Formula; Space group; Theory; Result
AlBiIn3P3; Pm; DFT (PBEsol); "conventional cell volume 214.1 Å³; number of atoms in the cell 8"
CoGa2; Fm-3m; DFT (r2SCAN); unit-cell volume (Z = 4) 175.8 Å³
CaPdSiZn2; Imm2; DFT (r2SCAN); "cell volume 179.6 Å³; number of formula units Z 2"
S4Tl3V; I-43m; vdW-DF2; conventional cell volume (16 atoms) 491.0 Å³
beta-O3U; -; HSEsol; cell volume (40 atoms) 600.0 Å³
Al; Fm-3m; DFT (PBE); "volume of the unit cell (4 atoms) 65.90 Å³; volume per atom 16.47 Å³"
Ag2S3SeTl2; P1; DFT (PBEsol); "volume of the unit cell 205.7 Å³; number of atoms in the cell 8"
AlB2-type B2Hf; P6/mmm; MACE-MPA-0 (machine-learned potential); unit cell volume (3 atoms) 29.95 Å³